First-principles data

r²SCAN+U run on triclinic BaFe2(PO4)2 [P1] finished: elastic stiffness constant C45 = -1.7 GPa, elastic stiffness constant C46 = 7.5 GPa, elastic stiffness constant C56 = -4.5 GPa
r2SCAN run on hexagonal Sc3Co2NiSn3 [P-62m] finished: σ_abs/V for a small spherical nanoparticle in water at λ = 400–700 nm = 11 μm²/μm³, σ_abs/V for a small spherical nanoparticle in water at λ = 700–1350 nm = 3.6 μm²/μm³
r²SCAN+rVV10 run on orthorhombic Ac2NI2Cl [Ibam], calculated at 300 K finished: median velocity of phonons carrying heat along the best-conducting direction = 1.5 km/s, κ-weighted median phonon lifetime for transport along the most conductive direction = 6.2 ps
r²SCAN+rVV10 with HSE06 band edges run on orthorhombic Sr3AlSb3 [Cmce], native aluminum interstitial finished: zero-phonon line for electron capture in charge state +2 = 0.58 eV, lattice relaxation energy for electron capture by the +2 charge state = 0.34 eV
r²SCAN+rVV10 with HSE06 band edges run on Zn3TeSe2 [Cc], Te vacancy finished: zero-phonon line (ZPL) for hole capture at q = +1 = 1.49 eV, lattice reorganization energy λ (h⁺ capture, initial q = +1) = 1.17 eV, average phonon energy for hole capture in charge state +1 = 13 meV, lower bound on the Huang–Rhys factor S for hole capture in charge state +1 = 90.0, crossing-point barrier for nonradiative multiphonon hole capture by the center in charge state +1 = 0.02 eV
r²SCAN+U+rVV10 run on NaPbMnBr5 [C2/c] finished: principal component of the electric field gradient at the manganese site = 1.09 ×10²¹ V/m², ηQ(Mn) = 0.41, magnitude of CQ(Mn) = 8.69 MHz, position of the highest-frequency peak in the manganese NQR spectrum = 2.53 MHz
r²SCAN+rVV10 with HSE06 band edges run on rhombohedral RbYS2 (10-14)/hexagonal SrP (10-10) heterojunction finished: band offset VBM(RbYS2) − VBM(SrP) = -2.18 eV, band offset CBM(RbYS2) − CBM(SrP) = -0.10 eV
LDA run on monoclinic MgPb2I6 [C2/m] finished: hole conductivity effective mass (directional harmonic mean) = 0.710 mₑ